amorphous Fe₈₁B₁₀P₉ by DFT-r2SCAN (remark: a learned potential made the glass) => isochoric specific heat capacity from harmonic phonons at 500 K 0.482 kJ/(kg K), isochoric specific heat capacity from harmonic phonons at 600 K 0.489 kJ/(kg K)
amorphous 37.9Al₂O₃–35.9CaO–26.2SiO₂ (mol%) by r²SCAN+rVV10 (remark: a learned potential made the glass) => isochoric specific heat capacity from harmonic phonons at 100 K 0.266 kJ/(kg K), isochoric specific heat capacity from harmonic phonons at 150 K 0.429 kJ/(kg K), isochoric specific heat capacity from harmonic phonons at 200 K 0.564 kJ/(kg K), isochoric specific heat capacity from harmonic phonons at 250 K 0.672 kJ/(kg K), isochoric specific heat capacity from harmonic phonons at 300 K 0.758 kJ/(kg K), isochoric specific heat capacity from harmonic phonons at 400 K 0.878 kJ/(kg K)
amorphous 84.4SiO₂–9.2P₂O₅–6.4B₂O₃ (mol%) by r²SCAN+rVV10 (remark: a learned potential made the glass) => isochoric specific heat capacity from harmonic phonons at 100 K 0.271 kJ/(kg K), isochoric specific heat capacity from harmonic phonons at 150 K 0.418 kJ/(kg K), isochoric specific heat capacity from harmonic phonons at 200 K 0.544 kJ/(kg K), isochoric specific heat capacity from harmonic phonons at 250 K 0.651 kJ/(kg K), isochoric specific heat capacity from harmonic phonons at 300 K 0.742 kJ/(kg K), isochoric specific heat capacity from harmonic phonons at 400 K 0.884 kJ/(kg K)
amorphous Si83Al17 oxynitride with 5% N by r²SCAN+rVV10 (remark: a learned potential made the glass) => isochoric specific heat capacity from harmonic phonons at 500 K 0.976 kJ/(kg K), isochoric specific heat capacity from harmonic phonons at 600 K 1.04 kJ/(kg K)
amorphous Si80B20 oxynitride with 53% N by r²SCAN+rVV10 (remark: a learned potential made the glass; the cells have voids) => isochoric specific heat capacity from harmonic phonons at 500 K 1.00 kJ/(kg K), isochoric specific heat capacity from harmonic phonons at 600 K 1.08 kJ/(kg K)
amorphous 51In₂O₃–32Ga₂O₃–17Al₂O₃ (mol%) by r²SCAN+rVV10 (remark: a learned potential made the glass) => isochoric specific heat capacity from harmonic phonons at 500 K 0.508 kJ/(kg K), isochoric specific heat capacity from harmonic phonons at 600 K 0.525 kJ/(kg K)
amorphous 68Ga₂O₃–32In₂O₃ (mol%) by r²SCAN+rVV10 (remark: a learned potential made the glass) => isochoric specific heat capacity from harmonic phonons at 100 K 0.187 kJ/(kg K), isochoric specific heat capacity from harmonic phonons at 150 K 0.276 kJ/(kg K), isochoric specific heat capacity from harmonic phonons at 200 K 0.345 kJ/(kg K), isochoric specific heat capacity from harmonic phonons at 250 K 0.397 kJ/(kg K), isochoric specific heat capacity from harmonic phonons at 300 K 0.436 kJ/(kg K), isochoric specific heat capacity from harmonic phonons at 400 K 0.486 kJ/(kg K)
amorphous 68ZnO–20WO₃–12GeO₂ (mol%) by r²SCAN+rVV10 (remark: a learned potential made the glass) => isochoric specific heat capacity from harmonic phonons at 100 K 0.203 kJ/(kg K), isochoric specific heat capacity from harmonic phonons at 150 K 0.283 kJ/(kg K), isochoric specific heat capacity from harmonic phonons at 200 K 0.343 kJ/(kg K), isochoric specific heat capacity from harmonic phonons at 250 K 0.387 kJ/(kg K), isochoric specific heat capacity from harmonic phonons at 300 K 0.420 kJ/(kg K), isochoric specific heat capacity from harmonic phonons at 400 K 0.464 kJ/(kg K)
amorphous Si25Sb7Te68 by r²SCAN+rVV10 (remark: a learned potential made the glass) => isochoric specific heat capacity from harmonic phonons at 500 K 0.238 kJ/(kg K), isochoric specific heat capacity from harmonic phonons at 600 K 0.240 kJ/(kg K)
amorphous Ge₄₇Se₃₁Te₂₂ by r²SCAN+rVV10 (remark: a learned potential made the glass) => isochoric specific heat capacity from harmonic phonons at 500 K 0.283 kJ/(kg K), isochoric specific heat capacity from harmonic phonons at 600 K 0.285 kJ/(kg K)
amorphous 83HfO₂–12PbO–5SiO₂ (mol%) by r²SCAN+rVV10 (remark: a learned potential made the glass) => isochoric specific heat capacity from harmonic phonons at 100 K 0.120 kJ/(kg K), isochoric specific heat capacity from harmonic phonons at 150 K 0.173 kJ/(kg K), isochoric specific heat capacity from harmonic phonons at 200 K 0.214 kJ/(kg K), isochoric specific heat capacity from harmonic phonons at 250 K 0.245 kJ/(kg K), isochoric specific heat capacity from harmonic phonons at 300 K 0.268 kJ/(kg K), isochoric specific heat capacity from harmonic phonons at 400 K 0.298 kJ/(kg K)
amorphous 81ZnO–19In₂O₃ (mol%) by r²SCAN+rVV10 (remark: a learned potential made the glass) => isochoric specific heat capacity from harmonic phonons at 500 K 0.496 kJ/(kg K), isochoric specific heat capacity from harmonic phonons at 600 K 0.509 kJ/(kg K)